Simulation summary

compound & symmetry & method & result \\
\hline
C24H12F8I2N6O2 & P-1 & r²SCAN+rVV10 & electron density-of-states effective mass 4.5 mₑ; CB effective density of states at room temperature 2.4e+20 cm⁻³; energy distance from the lowest conduction band to the next 0.84 eV; effective mass (holes) 20 mₑ; valence band DOS mass 12 mₑ; hole effective density of states (Nv) at room temperature 1.1e+21 cm⁻³ \\
TaLiTeO6 & R3 & r2SCAN & electron density-of-states effective mass 1.4 mₑ; CB effective density of states at room temperature 4.1e+19 cm⁻³; energy distance from the lowest conduction band to the next 1.93 eV; effective mass (holes) 4.0 mₑ; valence band DOS mass 9.9 mₑ; hole effective density of states (Nv) at room temperature 7.8e+20 cm⁻³ \\
Fe2BaTlBr8 & P1 & r²SCAN+U+rVV10 & electron density-of-states effective mass 14 mₑ; CB effective density of states at room temperature 1.4e+21 cm⁻³; E(next same-spin CB) − E(lowest CB) 0.02 eV; effective mass (holes) 25 mₑ; valence band DOS mass 9.9 mₑ; hole effective density of states (Nv) at room temperature 7.9e+20 cm⁻³ \\
NiMgGeO4 & Imma & r²SCAN+U & electron density-of-states effective mass 0.36 mₑ; CB effective density of states at room temperature 5.4e+18 cm⁻³; E(next same-spin CB) − E(lowest CB) 1.35 eV; effective mass (holes) 2.6 mₑ; valence band DOS mass 6.5 mₑ; hole effective density of states (Nv) at room temperature 4.2e+20 cm⁻³ \\
UInCl4 & C2/c & r²SCAN+U & electron density-of-states effective mass 4.0 mₑ; CB effective density of states at room temperature 2e+20 cm⁻³; E(next same-spin CB) − E(lowest CB) 0.00 eV; energy of the opposite-spin conduction band minimum above the CBM 0.21 eV; effective mass (holes) 12 mₑ; valence band DOS mass 5.4 mₑ \\
C5H15Cl2NPW & P-1 & r²SCAN+rVV10 & electron density-of-states effective mass 4.7 mₑ; CB effective density of states at room temperature 2.6e+20 cm⁻³; energy distance from the lowest conduction band to the next 0.62 eV; effective mass (holes) 8.8 mₑ; valence band DOS mass 8.4 mₑ; hole effective density of states (Nv) at room temperature 6.1e+20 cm⁻³ \\
Sn2P2O7 (tin(II) diphosphate) & P-1 & r²SCAN+rVV10 & electron density-of-states effective mass 1.0 mₑ; CB effective density of states at room temperature 2.5e+19 cm⁻³; energy distance from the lowest conduction band to the next 0.98 eV; effective mass (holes) 1.3 mₑ; valence band DOS mass 1.6 mₑ; hole effective density of states (Nv) at room temperature 5.2e+19 cm⁻³ \\
MgK2Te2 & Ibam & r²SCAN+rVV10 & electron density-of-states effective mass 0.26 mₑ; CB effective density of states at room temperature 3.2e+18 cm⁻³; energy distance from the lowest conduction band to the next 0.72 eV; effective mass (holes) 2.4 mₑ; valence band DOS mass 4.2 mₑ; hole effective density of states (Nv) at room temperature 2.2e+20 cm⁻³ \\